Calculated properties

When ordered Ta0.5Nb0.5O2Cl in No. 6 is calculated with HSE06+D3, the volume of the unit cell (8 atoms) is 123.8 Å³.
When Co16Ru47Cd in Cm is calculated with r²SCAN, the cell volume V (128 atoms) is 1646 Å³.
When ordered Hg0.75Zn0.25Se0.5Te0.5 in No. 38 is calculated with GGA-PBEsol, the volume of the conventional unit cell (16 atoms) is 478.1 Å³.
We ran r2SCAN+rVV10 on CuC2N3 in Cmcm and found that its volume of the unit cell (Z = 4) is 304.6 Å³.
We ran r²SCAN on BaMgIn3 in No. 119 and found that its cell volume V is 295.2 Å³ and its number of formula units Z is 2.
We ran LDA on BaSr3Ge2Se8 in Pm and found that its volume of the unit cell is 380.2 Å³ and its number of formula units Z is 1.
When Hf4Zr3N8 in C2/m is calculated with r²SCAN, the unit cell volume is 371.7 Å³ and the number of atoms in the cell is 30.
We ran SG4 on Pb3BeSSe3 in No. 8 and found that its cell volume is 417.9 Å³ and its number of atoms in the cell is 16.
When bixbyite-type thulium(III) sulfide is calculated with LDA, the unit cell volume is 1835 Å³ and the number of atoms in the cell is 80.
When MgAu2SnSe4 in I-4 is calculated with r2SCAN+SOC, the unit cell volume is 429.5 Å³, the number of formula units Z is 2 and the volume per atom is 26.84 Å³.
When BeCN2 in No. 9 is calculated with r²SCAN, the unit-cell volume is 228.8 Å³ and the number of formula units Z is 8.
When B2 MgTl in No. 221 is calculated with r2SCAN+rVV10, the unit cell volume is 47.00 Å³ and the number of atoms in the cell is 2.